{"formula": "HfS2", "sg": "C2/m", "xc": "SCAN+rVV10", "cell volume V [Å³]": 392.0, "number of formula units Z": 6}
{"formula": "PdBiPr4Te3", "sg": "R3m, #160", "xc": "r2SCAN+rVV10", "unit cell volume (hexagonal axes) [Å³]": 835.1, "number of formula units Z": 3}
{"formula": "SnBa4S5", "sg": "I4/m, #87", "xc": "r2SCAN meta-GGA", "cell volume (Z = 2) [Å³]": 629.6, "volume per atom [Å³]": 31.48}
{"formula": "Zr3O", "sg": "R32, #155", "xc": "r2SCAN+rVV10", "cell volume V (hexagonal axes) [Å³]": 855.8, "number of formula units Z": 12, "volume per atom [Å³]": 17.83}
{"formula": "InKGe", "sg": "P4/nmm, #129", "xc": "r2SCAN meta-GGA", "cell volume V [Å³]": 175.3, "number of atoms in the cell": 6}
{"formula": "HfHgF6", "sg": "R-3, #148", "xc": "r2SCAN meta-GGA", "unit cell volume (hexagonal axes) [Å³]": 390.0, "number of atoms in the cell": 24, "volume per atom [Å³]": 16.25}
{"formula": "PbGe12Si3", "sg": "P3m1, #156", "xc": "DFT-LDA", "volume of the conventional unit cell (Z = 1) [Å³]": 354.6}
{"formula": "TlScSe2", "sg": "R-3m", "xc": "r2SCAN meta-GGA", "cell volume V (hexagonal axes, Z = 3) [Å³]": 313.8}
{"formula": "NbZr4CN4", "sg": "R3m, #160", "xc": "DFT (PBEsol)", "cell volume V (hexagonal axes) [Å³]": 351.3, "number of formula units Z": 3}
{"formula": "InB3As4", "sg": "P-4m2, #115", "xc": "DFT (PBEsol)", "conventional cell volume [Å³]": 132.2, "number of formula units Z": 1}
{"formula": "AlVHfC", "sg": "P63mc, #186", "xc": "DFT (PBEsol)", "unit-cell volume (Z = 2) [Å³]": 111.0}
{"formula": "Zn2Au2CaSr", "sg": "P-3m1, #164", "xc": "PET-MAD-S 1.6 (machine-learned potential)", "cell volume [Å³]": 141.8, "number of atoms in the cell": 6}
{"formula": "Ga3BIn", "sg": "Pm-3m", "xc": "DFT (PBE)", "unit cell volume [Å³]": 92.08, "number of atoms in the cell": 5}
{"formula": "Mg5MnAu6", "sg": "Immm", "xc": "r2SCAN meta-GGA", "unit cell volume (Z = 2) [Å³]": 415.9, "volume per atom [Å³]": 17.33}
{"formula": "VW2", "sg": "I4/mmm", "xc": "HISS", "conventional cell volume (6 atoms) [Å³]": 88.11}
{"formula": "PtVHf2", "sg": "P4/mmm, #123", "xc": "DFT-LDA", "volume of the unit cell [Å³]": 67.11, "number of formula units Z": 1}